DFT results

Formula & Space group & Theory & Result \\
\hline
Y6Rh2Al5InGe4 & Amm2 & DFT (r2SCAN) & unit cell volume (36 atoms) 720.7 Å³ \\
ZnFe2S4 & I-42m & DFT (r2SCAN) & unit cell volume (Z = 2) 285.9 Å³ \\
Na2BaHgSb2 & Pmc21 & r²SCAN+rVV10 & unit cell volume 369.2 Å³; number of formula units Z 2 \\
Er2GaTe & C2/m & DFT (r2SCAN) & unit cell volume 436.8 Å³; number of atoms in the cell 16 \\
K2Ca2SbAs & P4mm & DFT (r2SCAN) & unit cell volume 217.8 Å³; number of formula units Z 1; volume per atom 36.30 Å³ \\
ZrAgZn4 & F-43m & MACE-MPA-0 (machine-learned potential) & unit cell volume 392.2 Å³; number of formula units Z 4 \\
PuPtAs & P63/mmc & DFT (r2SCAN) & unit cell volume 126.7 Å³; number of formula units Z 2 \\
AlB2-type TiB2 & P6/mmm & PBEsol, at 300 K with vibrations, on the crystal relaxed again in that & unit cell volume (Z = 1) 25.38 Å³; volume per atom 8.460 Å³ \\